Simulation summary

rhombohedral InTi$_2$N (R-3m) by GGA-PBEsol → cell volume (hexagonal axes) 169.2 Å³, number of atoms in the cell 12
tetragonal HfMg$_2$Sc$_5$ (I4/mmm) by r2SCAN meta-GGA → volume of the unit cell 380.8 Å³, number of atoms in the cell 16
orthorhombic ordered Hf$_{0.25}$Zr$_{0.5}$Ti$_{0.25}$O$_2$ (Cmm2) by MACE-MPA-0 (machine-learned potential) → cell volume (24 atoms) 300.2 Å³
hexagonal yttrium oxide (P-3m1) by r2SCAN meta-GGA → cell volume 67.66 Å³, number of atoms in the cell 5, volume per atom 13.53 Å³
hexagonal Lu$_5$Si$_3$ (P6$_3$/mcm) by AM05 → conventional cell volume (Z = 2) 347.2 Å³
Al7N2P2Sb3 (R3m) by PET-OMat-S (machine-learned potential) → unit cell volume (hexagonal axes) 884.8 Å³, number of formula units Z 3
monoclinic lithium orthotantalate (C2/m) by MACE-MPA-0 (machine-learned potential) → unit cell volume (16 atoms) 155.1 Å³
trigonal InSbSSe$_2$ (P3m1) by r2SCAN+D3(BJ) → cell volume V (Z = 1) 126.7 Å³
HgBe3S2Se2 (Pmm2) by DFT-LDA → volume of the unit cell 140.4 Å³, number of atoms in the cell 8
monoclinic Ti$_4$MgCa$_3$O$_{12}$ (Pm) by rigid-ion Morse (force field) → volume of the conventional unit cell (Z = 1) 220.0 Å³
monoclinic IrTe$_3$ (P2$_1$/c) by r2SCAN+rVV10 → cell volume (Z = 8) 809.0 Å³, volume per atom 25.28 Å³
tetragonal ScBa$_2$O$_3$Cl (P4/nmm) by GGA-PBEsol → cell volume (Z = 2) 254.8 Å³
Na2Al2SeS3 (C2) by GGA-PBEsol → unit-cell volume 368.7 Å³, number of atoms in the cell 16, volume per atom 23.04 Å³
orthorhombic ordered Zr$_{0.5}$Ti$_{0.5}$Si$_2$ (F222) by AM05 → cell volume V 359.0 Å³, number of atoms in the cell 24, volume per atom 14.96 Å³
rhombohedral strontium nitride fluoride (R-3m) by r2SCAN meta-GGA → unit cell volume (hexagonal axes) 226.0 Å³, number of atoms in the cell 12
As2Te3 (P-3m1) by r2SCAN+D4 → unit cell volume 143.7 Å³, number of formula units Z 1
monoclinic TaCu$_2$TlTe$_4$ (C2) by r2SCAN+rVV10 → cell volume (32 atoms) 953.9 Å³
triclinic C$_{11}$H$_{12}$AgBrN$_2$ (P-1) by r2SCAN+rVV10 → cell volume V (54 atoms) 542.2 Å³
Mg3MnO4 (I4/mmm) by r2SCAN+U → unit cell volume (Z = 2) 156.8 Å³
orthorhombic Hg$_5$Se$_4$Te (Imm2) by optB88-vdW → unit cell volume 646.4 Å³, number of formula units Z 2
trigonal Al$_2$NiCo$_2$Ru (P3m1) by PET-OMat-S (machine-learned potential) → cell volume 72.40 Å³, number of atoms in the cell 6, volume per atom 12.07 Å³
tetragonal IrMnHf$_2$ (P4/mmm) by r2SCAN meta-GGA → volume of the unit cell 66.00 Å³, number of atoms in the cell 4
rhombohedral Pt$_4$B (R-3m) by r2SCAN meta-GGA → volume of the unit cell (hexagonal axes, Z = 6) 424.9 Å³, volume per atom 14.16 Å³
ScIn2AlN4 (Pmm2) by GGA-PBEsol → unit cell volume 89.81 Å³, number of formula units Z 1